{"compound": "Cs2SnBr3ClI2", "space_group": "Fmm2, No. 42", "method": "DFT-LDA", "volume of the conventional unit cell (Z = 4) [Å³]": 1250, "volume per atom [Å³]": 34.72}
{"compound": "CrFeCoGe", "space_group": "I-4m2, No. 119", "method": "r²SCAN", "volume of the conventional unit cell [Å³]": 94.40, "number of atoms in the cell": 8}
{"compound": "EuAl2Si2", "space_group": "P-3m1, No. 164", "method": "PET-OMat-S (machine-learned potential)", "volume of the conventional unit cell [Å³]": 107.4, "number of atoms in the cell": 5, "volume per atom [Å³]": 21.49}
{"compound": "MgCdHgZnTe4", "space_group": "Pm, No. 6", "method": "GGA-PBEsol", "volume of the conventional unit cell [Å³]": 259.0, "number of formula units Z": 1}
{"compound": "CrNi2AuN", "space_group": "P4/mmm, No. 123", "method": "GGA-PBEsol", "remark": "not the ground state", "volume of the conventional unit cell [Å³]": 56.13, "number of formula units Z": 1}
{"compound": "Ta6C2N", "space_group": "P312, No. 149", "method": "GGA-PBE", "volume of the conventional unit cell (Z = 1) [Å³]": 123.9}
{"compound": "Ga7AlN2As6", "space_group": "R3", "method": "PET-OMAD-S (machine-learned potential)", "volume of the conventional unit cell (hexagonal axes) [Å³]": 861.0, "number of formula units Z": 3, "volume per atom [Å³]": 17.94}
{"compound": "Mg2Zn6Se3STe4", "space_group": "Fmm2, No. 42", "method": "SevenNet-l3i5 (machine-learned potential)", "volume of the conventional unit cell [Å³]": 1729, "number of formula units Z": 4}
{"compound": "NbNi2Zn", "space_group": "P4/mmm, No. 123", "method": "vdW-DF-cx", "volume of the conventional unit cell [Å³]": 50.98, "number of atoms in the cell": 4}
{"compound": "CaAg", "space_group": "Cmcm, No. 63", "method": "r2SCAN+rVV10", "volume of the conventional unit cell (Z = 4) [Å³]": 210.1}
{"compound": "PtCd", "space_group": "P4/nmm, No. 129", "method": "r²SCAN", "volume of the conventional unit cell (Z = 2) [Å³]": 70.22, "volume per atom [Å³]": 17.56}
{"compound": "Ga2BiAs", "space_group": "P-4m2, No. 115", "method": "r2SCAN+rVV10", "volume of the conventional unit cell [Å³]": 107.0, "number of atoms in the cell": 4}
{"compound": "L12 ScPt3", "space_group": "Pm-3m, No. 221", "method": "CHGNet 0.3.0 (machine-learned potential)", "volume of the conventional unit cell (4 atoms) [Å³]": 65.02}
{"compound": "platinum monosilicide (PtSi)", "space_group": "Pmmn, No. 59", "method": "HSE", "volume of the conventional unit cell [Å³]": 58.44, "number of atoms in the cell": 4}
{"compound": "AuIn", "space_group": "Pm-3m, No. 221", "method": "DFT-LDA", "volume of the conventional unit cell [Å³]": 38.85, "number of atoms in the cell": 2, "volume per atom [Å³]": 19.43}
{"compound": "Ti6AlSiC4", "space_group": "P-6m2, No. 187", "method": "r2SCAN+rVV10+SOC", "volume of the conventional unit cell (Z = 1) [Å³]": 147.2, "volume per atom [Å³]": 12.27}